{"formula": "CaPdPtIn₅", "sg": "Imm2", "xc": "DFT-r2SCAN", "imaginary part of the interband dielectric function at 3 eV": 11, "imaginary part of the interband dielectric function at 5 eV": 4.7}
{"formula": "RbAgMn₂Br₈", "sg": "P3̄", "xc": "r2SCAN+U+rVV10", "ΔE_f [eV per atom]": -1.0}
{"formula": "2D heterostructure ZrNI/MoₓW₁₋ₓS₂ (x = 0.75)", "xc": "r2SCAN+rVV10", "binding energy E_b [meV/Å²]": 16.56, "d_interlayer [Å]": 3.562, "interface dipole Δ [eV]": -0.11}
{"formula": "Sr₂PdTiO₆", "sg": "P2₁/c", "xc": "DFT-r2SCAN", "density ρ [g/cm³]": 5.90}
{"formula": "Ti₂FeNiSb₂", "sg": "R3m", "case": "evaluated at temperature T = 300 K", "xc": "DFT-r2SCAN", "frequency at 50% cumulative lattice thermal conductivity [cm^-1]": 73, "frequency at 90% cumulative lattice thermal conductivity [cm^-1]": 137}
{"formula": "K2HgO2", "sg": "I4/mmm", "case": "electrons", "xc": "HSE06 + SOC", "Seebeck coefficient at 300 K and a carrier concentration of 1e+18 cm⁻³ [μV K⁻¹]": -633, "Seebeck coefficient at 300 K and a carrier concentration of 1e+19 cm⁻³ [μV K⁻¹]": -435, "Seebeck coefficient at 300 K and a carrier concentration of 1e+20 cm⁻³ [μV K⁻¹]": -238, "Seebeck coefficient at 300 K and a carrier concentration of 1e+21 cm⁻³ [μV K⁻¹]": -59}
{"formula": "cobalt monoboride", "sg": "Pnma", "xc": "PET-OMat-S (machine-learned potential)", "lowest zone-center optical phonon frequency (negative if imaginary) [cm^-1]": 181.4}
{"formula": "P4₂/mnm Bi₂MgO₆ (110)/F4̄3m BAs (110) interface", "xc": "r2SCAN+rVV10", "ideal work of separation [J m⁻²]": 3.45, "smallest cross-interface atomic separation [Å]": 1.31, "interface dipole Δ [eV]": 2.03}